According to r2SCAN+U, SrCoF₆ (space group R3̄) has a gap slope with pressure of -42.8 meV/GPa, a calculated gap slope with log volume of 1.05 eV, a calculated least direct gap slope with log volume of 0.65 eV, a log moment slope with log volume of 0.13 and a hydrostatic bulk modulus of 24.6 GPa.
According to r2SCAN+rVV10, RbBeP (space group Pnma) has a gap slope with pressure of -38.2 meV/GPa, a calculated gap slope with log volume of 1.10 eV, a calculated least direct gap slope with log volume of -3.18 eV and a hydrostatic bulk modulus of 28.7 GPa.
At the DFT-r2SCAN level, Ca2InRhO6 (space group P21/c) shows a gap slope with pressure of -7.4 meV/GPa, a calculated gap slope with log volume of 1.16 eV, a calculated least direct gap slope with log volume of 1.13 eV, a log moment slope with log volume of 0.31 and a hydrostatic bulk modulus of 157 GPa.
At the DFT-r2SCAN level, SrCaSn (space group Pnma) shows a gap slope with pressure of -39.9 meV/GPa, a calculated gap slope with log volume of 1.27 eV, a calculated least direct gap slope with log volume of 1.29 eV and a hydrostatic bulk modulus of 31.9 GPa.
According to DFT-r2SCAN, CuFe2InSe4 (space group I-42m) has a gap slope with pressure of -14.0 meV/GPa, a calculated gap slope with log volume of 0.85 eV, a calculated least direct gap slope with log volume of 0.32 eV, a log moment slope with log volume of 0.31 and a hydrostatic bulk modulus of 61.1 GPa.
According to r2SCAN+U, CaV(CO3)2 (space group R-3) has a gap slope with pressure of -32.9 meV/GPa, a calculated gap slope with log volume of 3.13 eV, a calculated least direct gap slope with log volume of 2.82 eV, a log moment slope with log volume of 0.01 and a hydrostatic bulk modulus of 95.3 GPa.
At the r2SCAN+rVV10 level, C₁₆H₁₄CdN₆S₄ (space group P1̄) shows a gap slope with pressure of 63.5 meV/GPa, a calculated gap slope with log volume of -0.96 eV, a calculated least direct gap slope with log volume of -0.58 eV and a hydrostatic bulk modulus of 15.1 GPa.
According to r2SCAN+rVV10, MnInAlTe₄ (space group I4̄) has a gap slope with pressure of -73.8 meV/GPa, a calculated gap slope with log volume of 2.19 eV, a log moment slope with log volume of 0.06 and a hydrostatic bulk modulus of 29.7 GPa.
At the DFT-r2SCAN level, Ba2HfSnO6 (space group Fm-3m) shows a gap slope with pressure of 82.1 meV/GPa, a calculated gap slope with log volume of -13.6 eV, a calculated least direct gap slope with log volume of -13.6 eV and a hydrostatic bulk modulus of 166 GPa.
At the DFT-r2SCAN level, cubic perovskite rubidium calcium trifluoride shows a gap slope with pressure of 102 meV/GPa, a calculated gap slope with log volume of -5.59 eV, a calculated least direct gap slope with log volume of -5.05 eV and a hydrostatic bulk modulus of 55.1 GPa. In experiments on it, the bulk modulus is 50.33 GPa (perovskite, 298 K, adiabatic, ultrasonic pulse).
At the DFT-r2SCAN level, SrAg(SO₄)₂ (space group P1̄) shows a gap slope with pressure of -7.2 meV/GPa, a calculated gap slope with log volume of 0.38 eV, a calculated least direct gap slope with log volume of 0.17 eV, a log moment slope with log volume of -0.02 and a hydrostatic bulk modulus of 52.5 GPa.
At the r2SCAN+rVV10 level, C₂H₆N₆O₂ (space group Cc) shows a gap slope with pressure of -18.1 meV/GPa, a calculated gap slope with log volume of 0.36 eV, a calculated least direct gap slope with log volume of -0.03 eV and a hydrostatic bulk modulus of 20.0 GPa.
According to r2SCAN+rVV10, Y₆PdBr₁₀ (space group P1̄) has a gap slope with pressure of -109 meV/GPa, a calculated gap slope with log volume of 2.36 eV, a calculated least direct gap slope with log volume of 2.53 eV and a hydrostatic bulk modulus of 21.7 GPa.
According to DFT-r2SCAN, Ca2Cu2O5 (space group Pna21) has a gap slope with pressure of 12.0 meV/GPa, a calculated gap slope with log volume of -0.78 eV, a calculated least direct gap slope with log volume of -0.69 eV and a hydrostatic bulk modulus of 64.6 GPa.
According to DFT-r2SCAN, CaBiGa₂O₆ (space group R3) has a gap slope with pressure of -1.2 meV/GPa, a calculated gap slope with log volume of 0.17 eV, a calculated least direct gap slope with log volume of -0.02 eV, a log moment slope with log volume of 0.58 and a hydrostatic bulk modulus of 142 GPa.
According to r2SCAN+rVV10, cubic CABB has a gap slope with pressure of -68.4 meV/GPa, a calculated gap slope with log volume of 1.90 eV, a calculated least direct gap slope with log volume of -0.04 eV and a hydrostatic bulk modulus of 27.8 GPa. In experiments on it, the bulk modulus is 27.3 GPa.